Computed values

formula  symmetry  system  functional  result
Mg3B4  R-3m, no. 166  spin-orbit: if heavy  r2SCAN with the coupling to phonons  Sommerfeld coefficient γ (r2SCAN, SOC-corrected where applicable) 5.97 mJ/(mol K²)
Sc4MgZn5  P4/mmm, no. 123  spin-orbit: if heavy  r2SCAN with the coupling to phonons  Sommerfeld coefficient γ (r2SCAN, SOC-corrected where applicable) 19.74 mJ/(mol K²)
VTc2Si  P4/mmm, no. 123  spin-orbit: if heavy  r2SCAN with the coupling to phonons  Sommerfeld coefficient γ (r2SCAN, SOC-corrected where applicable) 7.93 mJ/(mol K²)
TiNb3V7Mo  Cm, no. 8  -  r2SCAN with the coupling to phonons  Sommerfeld coefficient γ (r2SCAN, SOC-corrected where applicable) 35.36 mJ/(mol K²)
pyrite-type Ir3Te8  R-3, no. 148  -  Eliashberg theory (on r2SCAN's linear response, with PBEsol's spin-orbit correction)  Sommerfeld coefficient γ (r2SCAN, SOC-corrected where applicable) 12.87 mJ/(mol K²); anisotropic Eliashberg T_c (r2SCAN, with any spin-orbit correction) 2.4 K; λ_e-ph 0.59; superconducting T_c within the isotropic approximation to Eliashberg theory 1.6 K; r2SCAN pairing gap variation over the Fermi surface, with spin-orbit correction if any 126 %; r2SCAN London penetration depth λ_L in the clean limit, including any SOC correction 107 nm
ScHf2N3  P-3m1, no. 164  -  Eliashberg theory (on r2SCAN's linear response, with PBEsol's spin-orbit correction)  Sommerfeld coefficient γ (r2SCAN, SOC-corrected where applicable) 5.73 mJ/(mol K²); anisotropic Eliashberg T_c (r2SCAN, with any spin-orbit correction) 5.6 K; λ_e-ph 0.617; isotropic Eliashberg T_c (r2SCAN, SOC-corrected where applicable) 5.2 K; r2SCAN pairing gap variation over the Fermi surface, with spin-orbit correction if any 53 %; r2SCAN London penetration depth λ_L in the clean limit, including any SOC correction 36 nm
In4Te2Se3  C2/m  -  Eliashberg theory (on r2SCAN's linear response, with PBEsol's spin-orbit correction)  Sommerfeld coefficient γ (r2SCAN, SOC-corrected where applicable) 8.92 mJ/(mol K²); anisotropic Eliashberg T_c (r2SCAN, with any spin-orbit correction) 1.5 K; λ_e-ph 0.58; superconducting T_c within the isotropic approximation to Eliashberg theory 1.4 K; r2SCAN London penetration depth λ_L in the clean limit, including any SOC correction 70 nm; intrinsic coherence length ξ_0 (r²SCAN, SOC-corrected where applicable) 437 nm
PaSc3Os4  P4/mmm, no. 123  -  Eliashberg theory (on r2SCAN's linear response, with PBEsol's spin-orbit correction)  Sommerfeld coefficient γ (r2SCAN, SOC-corrected where applicable) 7.49 mJ/(mol K²); anisotropic Eliashberg T_c (r2SCAN, with any spin-orbit correction) 0.0 K; λ_e-ph 0.19; superconducting T_c within the isotropic approximation to Eliashberg theory 0.0 K; λ_ep⟨(ħω)²⟩ in r²SCAN, including any correction for spin–orbit coupling 55 meV²; ω_log (r2SCAN, with any SOC correction) 13.7 meV
Ti7TaC8  Fm-3m, no. 225  -  Eliashberg theory (on r2SCAN's linear response, with PBEsol's spin-orbit correction)  Sommerfeld coefficient γ (r2SCAN, SOC-corrected where applicable) 8.15 mJ/(mol K²); anisotropic Eliashberg T_c (r2SCAN, with any spin-orbit correction) 0.0 K; λ_e-ph 0.30; isotropic Eliashberg T_c (r2SCAN, SOC-corrected where applicable) 0.0 K; λ_ep⟨(ħω)²⟩ in r²SCAN, including any correction for spin–orbit coupling 972 meV²; electron-phonon-coupling-weighted log-average phonon energy 46.5 meV